First-principles data

[Boltzmann transport at a constant relaxation time (r2SCAN's bands fitted to HSE06's, with spin-orbit coupling)] Li2MgH4 in Pbam, #55: conductivity effective mass m*_c at 600 K for a hole concentration of 10²¹ cm⁻³ = 1.17 m_e, CRTA Seebeck coefficient α at a p-type doping level of 10²¹ cm⁻³ and 600 K = 146 μV/K, n-type power factor anisotropy at 600 K (best-axis peak over worst-axis value at the same doping) = 1.7, peak σS² along the most favourable axis relative to σS² along the least favourable axis at equal p-type doping (600 K) = 4.3, Fermi surface complexity factor at an electron concentration of 10²¹ cm⁻³ and 600 K = 2.4, complexity factor N_v*K* for p-type doping of 10²¹ carriers/cm³ at 600 K = 3.9